{"compound": "Co0.75Mg0.25F2", "space_group": "P4_2/mnm", "system": "random solid solution", "method": "r2SCAN+U", "mean first-shell distance R for Co–F pairs [Å]": 2.04, "mean first-shell distance R for Mg–F pairs [Å]": 2.00}
{"compound": "Ce2OsN3", "space_group": "Immm", "method": "r2SCAN meta-GGA", "electronic density of states N(E_F) with SO coupling [per eV per atom]": 0.66}
{"compound": "(10-10)-oriented Mg3Ag2Ga4Al2 surface", "space_group": "P-3m1", "system": "7.6 Å film", "method": "vdW-DF-cx", "DOS near E_F (about ±0.2 eV) [states/eV per atom]": 0.387}
{"compound": "(100)-oriented MnPd2Zn surface", "space_group": "Pmma", "method": "r2SCAN meta-GGA", "workfunction [eV]": 4.41}
{"compound": "Ag2ZnSnS3Te", "space_group": "P1", "system": "I replacing Te, 1 in 5", "method": "DFT (PBEsol)", "substitution energy E_sub [eV]": -0.23}
{"compound": "tetragonal CuGaS2(110)/cubic GaP(110)", "method": "HSE06 hybrid DFT", "barrier height for holes going from CuGaS2 to GaP [eV]": -0.14}
{"compound": "LaZn3As3", "space_group": "Pnma", "system": "at 300 K", "method": "r2SCAN meta-GGA", "a-axis phonon thermal conductivity κ_ph [W/m·K]": 1.2, "b-direction phonon thermal conductivity k_ph [W/m·K]": 2.8, "κ_lat (c axis) [W/m·K]": 1.6}
{"compound": "TiMoCu", "space_group": "P4/nmm", "method": "r2SCAN meta-GGA", "DOS near E_F (about ±0.2 eV) [states/eV per atom]": 0.482, "free-carrier plasma energy averaged over all directions [eV]": 4.604, "in-plane Drude plasma frequency [eV]": 4.930, "unscreened plasma frequency along c [eV]": 3.872, "bulk resistivity × MFP, directional mean [10⁻¹⁶ Ω m²]": 11.64, "ρ_0λ within the basal plane [10⁻¹⁶ Ω m²]": 10.25}
{"compound": "cobalt hydroxyphosphate (Co2(PO4)(OH))", "space_group": "Pnnm", "method": "HSE06 hybrid DFT", "calculated band gap [eV]": 4.34}
{"compound": "infinite-layer SrFeO2", "system": "at 300 K", "method": "r2SCAN+U", "heat-carrier mean free path (median) [nm]": 9.7, "median heat-carrier speed [km s⁻¹]": 3.3, "thermal-conductivity-weighted median phonon lifetime [ps]": 3.6}
{"compound": "LiAm3TaO6", "space_group": "R-3c", "method": "r2SCAN meta-GGA", "energy offset ΔE to the next same-spin valence band [eV]": 0.04}
{"compound": "bcc molybdenum", "method": "r2SCANh", "total magnetic moment per atom [Bohr magnetons per atom]": 0.00}
{"compound": "SrAuAl", "space_group": "P2_13", "method": "r2SCAN meta-GGA", "Sr 4d PDOS at E_F (states/eV/Sr atom)": 0.28, "Au 5d PDOS at E_F (states/eV/Au atom)": 0.034, "Al 3p PDOS at E_F (states/eV/Al atom)": 0.30}
{"compound": "ZnIn3AsSe4", "space_group": "P1", "method": "r2SCAN+rVV10 and r2SCAN", "remark": "signs depend on the cell's orientation", "piezoelectric stress coefficient e31 [C m⁻²]": 0.05, "piezoelectric stress coefficient e32 [C m⁻²]": 0.04, "piezoelectric stress coefficient e33 [C m⁻²]": 0.00, "piezoelectric stress coefficient e34 [C m⁻²]": 0.03, "piezoelectric stress coefficient e35 [C m⁻²]": -0.10, "piezoelectric stress coefficient e36 [C m⁻²]": 0.12}
{"compound": "RbY(SeO4)2", "space_group": "P-3m1", "method": "the Bethe-Salpeter equation (on r2SCAN's bands)", "Bethe-Salpeter binding energy E_b of the first singlet exciton [eV]": 2.248, "singlet–triplet exchange splitting of the lowest exciton [meV]": 578.0, "oscillator strength f of the lowest-energy bright exciton, maximized over light polarization [per nm³]": 0.205, "total oscillator strength of the first bright excitonic transition [per nm³]": 0.14, "E(first non-dark singlet) − E(S_1) [meV]": 0.000, "energy of the first bright exciton relative to the lowest singlet exciton [meV]": 0.000}
{"compound": "Sr6PdAg2", "space_group": "P2_1/c", "method": "r2SCAN meta-GGA", "⟨q_Bader⟩(Sr) [e]": 1.04, "⟨q_Bader⟩(Pd) [e]": -2.12, "⟨q_Bader⟩(Ag) [e]": -2.05}
{"compound": "Ti3AuH3", "space_group": "Pm-3n", "system": "neutral Au monovacancy, 28-atom cell", "method": "PBEsol+DMFT", "highest long-lived on-site d-electron moment in the paramagnetic (PM) phase [μ_B]": 0.254, "largest instantaneous d-shell moment m_inst [μ_B]": 1.670}
{"compound": "CaPt4In", "space_group": "F-43m", "method": "r2SCAN meta-GGA", "reflectance at 450 nm [%]": 69, "reflectance at 550 nm [%]": 59, "reflectance at 633 nm [%]": 57, "reflectance at 650 nm [%]": 56}
{"compound": "body-centered cubic Nb(110) on top of orthorhombic WTe2(001), lattice match 2", "method": "r2SCAN+rVV10", "ideal work of separation [J m⁻²]": 1.56, "shortest distance across the interface [Å]": 2.70, "work function difference (Nb minus WTe2) [eV]": -0.0212}
{"compound": "C6H5O3N", "space_group": "P2_1", "method": "HSE06 hybrid DFT", "calculated min. direct gap [eV]": 3.82, "calculated E_g^SOC [eV]": 3.70}
{"compound": "Mg2IrPt", "space_group": "P4/mmm", "method": "r2SCAN meta-GGA", "ρλ along the worst axis [×10⁻¹⁶ Ω m²]": 14.9}
{"compound": "Ga5PAsSb3", "space_group": "R3m", "system": "+0.8% biaxial strain in the (10-10) plane", "method": "r2SCAN meta-GGA", "lowest zone-center optical phonon frequency (negative if imaginary) [1/cm]": 37.39}
{"compound": "AgZn2AlSe4", "space_group": "I-42m", "method": "r2SCAN meta-GGA", "mean energy of the filled selenium 4p states measured from the valence band edge [eV]": -2.68}
{"compound": "ditantalum silicide (Ta2Si)", "space_group": "I4/mcm", "system": "Mn replacing Si, 1 in 8", "method": "LAK", "DOS near E_F (about ±0.4 eV) [states/eV per atom]": 0.529}